Computed values

| Crystal | Space group | System | Method | Remark | Result |
|---|---|---|---|---|---|
| ScZrRuIr | F-43m | - | revTPSS | doubtful | average band velocity magnitude at E_F 3.607 10⁵ m/s |
| amorphous Sn25.2In5.9Ga3.8O65 | - | - | r2SCAN+rVV10 | a learned potential made the glass | gravimetric density 6.412 g cm⁻³; modulus of elasticity 121.214 GPa; average cation CN 5.717; average bond length 2.067 Å; energy of formation -1.764 eV per atom |
| SnGaTi | Pmmm | - | DFT-r2SCAN | - | volumetric mass density 6.09 g cm⁻³; E_compound − E_competing phases 153 meV/atom; cohesive energy E_c 3.82 eV per atom; total DOS at the Fermi energy 0.38 per eV per atom |
| SnMgO3 | C2/m | - | DFT-HSE06 | - | theoretical smallest direct gap 4.006 eV |
| MnFe3B4 | Pmm2 | - | DFT-HSE06 | - | DOS near E_F (about ±0.2 eV) 0.213 states/eV per atom; spin polarization ratio near the Fermi energy -39.59 %; maximum atom-resolved spin moment 2.830 Bohr magnetons |
| ErNbO4 | C2/c | - | DFT-r2SCAN | - | one-dimensional r.m.s. amplitude of vibration of erbium atoms at 0 K 0.030 Å; one-dimensional r.m.s. amplitude of vibration of niobium atoms at 0 K 0.032 Å; one-dimensional r.m.s. amplitude of vibration of oxygen atoms at 0 K 0.055 Å |
| Al3InAsP3 | Pmm2 | - | DFT-HSE06 | - | theoretical band gap 2.18 eV |
| Ag2CaSe2 | P-3m1 | - | DFT-HSE06 | - | theoretical smallest direct gap 1.49 eV |
| amorphous Ge15Sb12Se47Te26 | - | - | r2SCAN with HSE06's shift | a learned potential made the glass; this method failed a lab check: Tauc gap, between like materials | theoretical E_g (Tauc) 1.114 eV |
| Hf2Fe2Ir2ZnAl | P-4m2 | - | DFT-r2SCAN | - | magnetic moment 0.00 μ_B/atom |
| Zr6AlN8 | Fm-3m | - | DFT-r2SCAN | - | lowest of the three principal plasma energies 5.46 eV; second-largest principal plasma energy ħω_p as a fraction of the largest 1; fraction of incident solar radiation absorbed by a flat surface 42 %; light transmittance τ_v of a layer of thickness 10 nm under daylight illumination 84 %; LSPR quality factor −ε′/ε″ (λ = 633 nm) 0.00; R at 633 nm 13 % |
| Mg3RhPd2Ga3 | P-62m | neutral Rh-on-Ga antisite, 27-atom cell | DFT (LDA) | - | DOS near E_F (about ±0.4 eV) 0.439 states/eV per atom |
| ZnTi2P3O12 | R-3c | - | r2SCAN+U | - | saturation magnetic polarisation J_s 0.053 T |
| AlZnSbTe | R3m | H(i) | r2SCAN+rVV10, against HSE06's band edges | - | donor ionization energy 1.21 eV; acceptor ionisation energy (E_A − E_V) 0.84 eV; deepest defect level measured from the nearest band edge 0.84 eV; ΔE_form(H_i, q = +1) at the VBM 1.07 eV |
| Fe3Ni | P2/m | - | DFT-r2SCAN | - | hyperbolic bandwidth 0.00 eV; average interband ε₂ between 800 and 2500 nm 26 |
| FeSc2Mg | P4/mmm | - | HSE12s | - | lowest zone-center optical phonon frequency (negative if imaginary) 177.1 cm-1 |
| RuNbTi3 | R3m | - | DFT-HSE06 | - | incompressibility 166 GPa |
| SnB12H12 | C2/c | - | DFT-r2SCAN | - | 1s-projected electron count per H site in the occupied bands 0.9; occupied H 1s band centre relative to the VBM -3.08 eV |
| Ni2Te2BrCl | Pmm2 | - | r2SCAN+rVV10 | - | Fermi-level density of states g(E_F) in the presence of SOC 0.34 per eV per atom |
| Ag8Fe | I4/mmm | - | BEEF-vdW | - | heat of formation 0.16 eV per atom |
| Ta2NiCa2O8 | C2/c | - | r2SCAN+U | - | magnetic moment 0.15 μ_B/atom |
| Ta4ZnCa3N4O8 | P-42m | - | mBJ | - | hole effective mass m_h* harmonically averaged over directions 0.451 m_e |
| C26H32N4NiO4P2S4 | P-1 | - | r2SCAN+rVV10 | - | E above hull 200 meV/atom; cohesive energy E_c 4.72 eV per atom; volumetric mass density 1.56 g cm⁻³ |
| Rb6O2BrCl | Cmmm | - | r2SCAN+rVV10 | - | Rb–O nearest-neighbor distance 2.71 Å; Rb–Cl nearest-neighbor distance 3.39 Å; Rb–Br nearest-neighbor distance 3.43 Å |
| MgPdPt4As | P4/mmm | - | DFT-r2SCAN | - | Pt–As nearest-neighbor distance 2.52 Å; Mg–Pd nearest-neighbor distance 2.79 Å |
| amorphous Si19.3Ge8.3Al6.9O65.5 | - | - | r2SCAN+rVV10 | a learned potential made the glass | average Al Born effective charge Z* 2.61 e; average Ge Born effective charge Z* 3.21 e; average O Born effective charge Z* -1.63 e; average Si Born effective charge Z* 3.19 e |
| ScAl3N4 | Pm | +3% biaxial strain in the (100) plane | PET-OMat-S+D3(BJ) (machine-learned potential) | - | V/N 11.6 Å3/atom |
| Ag (111) on ScTaO4 (010) | - | - | r2SCAN+rVV10 | - | minimum interfacial distance 2.43 Å; interface dipole Δ 0.518 eV |
| ordered Hf0.25Zr0.75O2 | I-42m | - | DFT-r2SCAN | without LO-TO splitting | maximum zone-center phonon frequency (no LO-TO splitting) 708 cm-1 |
| Sr3Ca7 | C2/m | - | DFT-r2SCAN | - | mean net atomic charge of Sr from Bader analysis 0.84 e; mean net atomic charge of Ca from Bader analysis -0.36 e |
| Ta7DyO19 | P-6c2 | - | DFT-r2SCAN | - | shear modulus 58.1 GPa; modulus of elasticity 159 GPa; Poisson coefficient 0.37; volumetric mass density 8.67 g cm⁻³; bulk modulus −V(∂P/∂V) 202 GPa; universal anisotropy 2.9 |
| cinnabar-type HgSe | P3221 | - | r2SCAN+rVV10 | - | magnetic moment 0.00 μ_B/atom |